Compound & Case & Method & DOS near E$_{F}$ (about ±0.2 eV) [states/eV per atom] \\
\hline
Ag$_{2}$FeLa$_{5}$ & (010)-oriented film, ≈12-Å-thick layer with the outermost La substituted by Ce, indices in the ordered crystal's lattice basis & PBEsol & 1.898 \\